| Compound | Symmetry | Functional | Absorption of a small sphere in water (400 to 700 nm) [μm²/μm³] | Absorption of a small sphere in water (700 to 1350 nm) [μm²/μm³] |
|---|---|---|---|---|
| hexagonal Hf<sub>3</sub>Se<sub>4</sub> | P6<sub>3</sub>/m, hexagonal | r²SCAN | 20 | 11 |
| NiPS | P21/c | r²SCAN | 16 | 7.0 |
| tetragonal Zr<sub>2</sub>Ru<sub>5</sub>GeB<sub>2</sub> | P4/mbm, tetragonal | r²SCAN | 7.8 | 4.4 |
| orthorhombic Hf<sub>2</sub>ZrIrCu<sub>2</sub>Al<sub>3</sub> | Amm2, orthorhombic | r²SCAN | 15 | 5.7 |
| Hf5NbRh4 | P4/mmm | r²SCAN | 19 | 4.7 |
| hexagonal PrNiIn | P-62m, hexagonal | r²SCAN | 15 | 5.6 |
| orthorhombic MgRhAl<sub>3</sub> | Pnma, orthorhombic | r²SCAN | 14 | 3.5 |
| orthorhombic Nb<sub>12</sub>ZnIn<sub>3</sub> | Pmmm, orthorhombic | r²SCAN | 12 | 4.4 |